According to r2SCAN+rVV10 with HSE06 band edges, a cubic cadmium selenide (111)A/Ag2BaSnSe4(010) stack has a band offset VBM(film) − VBM(substrate) of -1.00 eV and a band offset CBM(film) − CBM(substrate) of -0.482 eV.
At the r2SCAN+rVV10 level, an indium antimonide (110)/InGaSb2(100) [zincblende (110)] stack (remark: not checked against measurements) shows a band offset VBM(film) − VBM(substrate) of -0.08 eV and a band offset CBM(film) − CBM(substrate) of -0.05 eV.
According to r2SCAN+rVV10 with HSE06 band edges, Pmc21 AlGaN2(010) [wurtzite (10-10)] on Fm-3m BaS(100) has a band offset VBM(film) − VBM(substrate) of -0.42 eV and a band offset CBM(film) − CBM(substrate) of 0.90 eV.
According to r2SCAN+rVV10 with dielectric-dependent hybrid r2SCAN band edges, an InGaAs2(100) [zincblende (110)]/cadmium tin phosphide (110) stack (remark: not checked against measurements) has a band offset VBM(film) − VBM(substrate) of 0.43 eV and a band offset CBM(film) − CBM(substrate) of -0.27 eV.
At the r2SCAN+rVV10 with HSE06 band edges level, a Ba3P4(010)/copper zinc silicon sulfide (010) stack shows a band offset VBM(film) − VBM(substrate) of 1.40 eV and a band offset CBM(film) − CBM(substrate) of -0.231 eV.
At the r2SCAN+rVV10 with HSE06 band edges level, C2/m Ga2O3(100) on Fm-3m GeTe(100) shows a band offset VBM(film) − VBM(substrate) of -3.20 eV and a band offset CBM(film) − CBM(substrate) of 0.69 eV.
According to r2SCAN+rVV10 with HSE06 band edges, a lead zirconate (100)/tetraindium triselenide (010) stack has a band offset VBM(film) − VBM(substrate) of -2.54 eV and a band offset CBM(film) − CBM(substrate) of 0.370 eV.
According to r2SCAN+rVV10 with HSE06 band edges, Fm-3m CaSe(100) on P-31m CdAs2O6(10-12) has a band offset VBM(film) − VBM(substrate) of 2.83 eV and a band offset CBM(film) − CBM(substrate) of 1.45 eV.
According to r2SCAN+rVV10 with HSE06 band edges, a calcium telluride (100)/orthorhombic barium titanate (100) stack has a band offset VBM(film) − VBM(substrate) of 3.18 eV and a band offset CBM(film) − CBM(substrate) of 1.68 eV.
According to r2SCAN+rVV10 with HSE06 band edges, an actinium oxide (01-11)/arsenic telluride (001) stack has a band offset VBM(film) − VBM(substrate) of -1.22 eV and a band offset CBM(film) − CBM(substrate) of 3.00 eV.
At the r2SCAN+rVV10 with HSE06 band edges level, a SrAgP(0001)/tin disulfide (0001) stack shows a band offset VBM(film) − VBM(substrate) of 1.90 eV and a band offset CBM(film) − CBM(substrate) of 0.56 eV.
At the r2SCAN+rVV10 with HSE06 band edges level, a LiC(011)/tetragonal barium titanate (100) stack shows a band offset VBM(film) − VBM(substrate) of 0.35 eV and a band offset CBM(film) − CBM(substrate) of 1.70 eV.
At the r2SCAN+rVV10 with HSE06 band edges level, R-3 CaSnF6(01-12) on Fm-3m Xe(110), fit 3 shows a band offset VBM(film) − VBM(substrate) of -3.24 eV and a band offset CBM(film) − CBM(substrate) of -2.24 eV.
At the HSE06 hybrid DFT level, a copper(I) bromide (110)/beryllium telluride (110) stack (remark: not checked against measurements) shows a band offset VBM(film) − VBM(substrate) of -0.68 eV and a band offset CBM(film) − CBM(substrate) of -0.88 eV.
According to r2SCAN+rVV10 with HSE06 band edges, a cadmium telluride (110)/tin diselenide (0001) stack has a band offset VBM(film) − VBM(substrate) of 0.828 eV and a band offset CBM(film) − CBM(substrate) of 0.851 eV.
At the r2SCAN+rVV10 with HSE06 band edges level, a Ba5Nb4O15(0001)/nickel phosphorus trisulfide (001) stack shows a band offset VBM(film) − VBM(substrate) of 0.577 eV and a band offset CBM(film) − CBM(substrate) of 1.68 eV.
According to r2SCAN+rVV10 with HSE06 band edges, a cobalt chromite (100)/magnesium aluminate (100) stack has a band offset VBM(film) − VBM(substrate) of 1.95 eV and a band offset CBM(film) − CBM(substrate) of -1.46 eV.
At the r2SCAN+rVV10 with HSE06 band edges level, a hexagonal molybdenum disulfide (0001)/trigonal silicon nitride (10-10) stack shows a band offset VBM(film) − VBM(substrate) of -0.0125 eV and a band offset CBM(film) − CBM(substrate) of -4.71 eV.
According to r2SCAN+rVV10 with HSE06 band edges, a tantalum borate (100)/cubic zirconia(111) stack has a band offset VBM(film) − VBM(substrate) of 0.21 eV and a band offset CBM(film) − CBM(substrate) of 0.50 eV.
At the r2SCAN+rVV10 with HSE06 band edges level, I-4 ZnGa2Se4(100) on Fm-3m LaN(100) shows a band offset VBM(film) − VBM(substrate) of -1.00 eV and a band offset CBM(film) − CBM(substrate) of 0.786 eV.
At the r2SCAN+rVV10 with HSE06 band edges level, Fm-3m Na2Te(111) on R-3m CaGa2As2(11-20) shows a band offset VBM(film) − VBM(substrate) of -2.61 eV and a band offset CBM(film) − CBM(substrate) of -0.29 eV.
According to r2SCAN+rVV10 with HSE06 band edges, P4/n SrBr2(110) on P63/mmc InSe(0001) has a band offset VBM(film) − VBM(substrate) of -1.44 eV and a band offset CBM(film) − CBM(substrate) of 2.94 eV.
At the r2SCAN+rVV10 with HSE06 band edges level, a silver chloride (100)/silver bromide (100) stack, coincidence cell 2 shows a band offset VBM(film) − VBM(substrate) of -0.108 eV and a band offset CBM(film) − CBM(substrate) of 0.307 eV.
At the r2SCAN+rVV10 with HSE06 band edges level, Fm-3m RbCl(110) on R-3m SrCN2(01-12) shows a band offset VBM(film) − VBM(substrate) of -2.42 eV and a band offset CBM(film) − CBM(substrate) of -0.535 eV.